Computed values

compound & symmetry & system & functional & result \\
\hline
CsRbPb2STe2 & Cm & +5.4% shear strain between [001] and [010] & PET-MAD-S 1.6 (machine-learned potential) & energy relative to the unstrained cell 2.610 meV/atom; shear stress 0.355 GPa \\
PdEu2H4 & Pnma, orthorhombic & - & r²SCAN & energy of formation -0.63 eV/atom \\
Mg2ZnGa5 & Pbam & - & r²SCAN & absorption of a small sphere in water (400 to 700 nm) 4.2 μm²/μm³; absorption of a small sphere in water (700 to 1350 nm) 1.0 μm²/μm³ \\
V2NbTlO8 & Pnma, orthorhombic & - & r²SCAN & bulk over shear modulus 1.68; longitudinal sound speed 3.28 km/s; transverse sound speed 1.89 km/s; mean sound speed 2.10 km/s; Debye temperature 250 K; minimum lattice thermal conductivity 0.63 W/(m K) \\
Sn3NiLa & Pmn2_1, orthorhombic & - & r²SCAN & states at the Fermi level per eV per atom of its element (La 5d) 0.30; states at the Fermi level per eV per atom of its element (La 4f) 0.090; states at the Fermi level per eV per atom of its element (Ni 3d) 0.23; states at the Fermi level per eV per atom of its element (Sn 5s) 0.038; states at the Fermi level per eV per atom of its element (Sn 5p) 0.22 \\
YTeF & P6_3mc, hexagonal & - & PET-MAD-S 1.6 (machine-learned potential) & lowest optical phonon at the zone centre (negative if imaginary) 30.89 cm⁻¹ \\
RhPt2S4 & Imma, orthorhombic & - & r²SCAN & volume 17.5 Å³/atom \\
SrBiO3 & P21/c & electrons & HSE06+SOC & highest power factor over relaxation time (with a coefficient of at least 100 microvolt per K, 300 K) 2.6 ×10¹⁰ W/(m K² s); highest power factor over relaxation time (with a coefficient of at least 100 microvolt per K, 600 K) 18 ×10¹⁰ W/(m K² s) \\